Calculations on Kurrol's salt KO3P with r2SCAN yield an E above hull of 0.0 meV/atom, an atomisation energy per atom of 5.00 eV per atom and a D_calc of 2.42 g/cm^3. In the lab, KO3P (phase not stated) shows a density of 2.393 g/cm³. Calculations on O6Ti2V (P42/mnm, tetragonal) with r²SCAN+U yield an E above hull of 21 meV/atom and a D_calc of 4.37 g/cm^3. With r2SCAN, we obtain for Bi2IO4Yb (P4/mmm, tetragonal) an E above hull of 0.0 meV/atom, an atomisation energy per atom of 4.35 eV per atom, a D_calc of 8.90 g/cm^3 and an energy of formation including the spin-orbit interaction of -1.855 eV per atom. With r2SCAN, we obtain for F6KRb2Rh (I4/m, tetragonal) an E above hull of 0.0 meV/atom, an atomisation energy per atom of 3.94 eV per atom and a D_calc of 4.04 g/cm^3. Measurements on F6KRb2Rh (elpasolite, Fm-3m) find a density of 4.01 g/cm³ (powder). Calculations on CrLaN3 (C2/c, monoclinic) with r2SCAN yield an E above hull of 156 meV/atom, an atomisation energy per atom of 5.32 eV per atom and a D_calc of 5.21 g/cm^3. Calculations on LaTaO4 (Cmc21) with r2SCAN yield an E above hull of 0.0 meV/atom, an atomisation energy per atom of 7.39 eV per atom, a D_calc of 7.76 g/cm^3 and an energy of formation including the spin-orbit interaction of -3.515 eV per atom. With r²SCAN+U+rVV10, we obtain for CoO2 (C2/m, monoclinic) an E above hull of 200 meV/atom and a D_calc of 5.07 g/cm^3. With r²SCAN+U, we obtain for CaCo2F8Mg (Cmmm, orthorhombic) an E above hull of 39 meV/atom and a D_calc of 3.72 g/cm^3.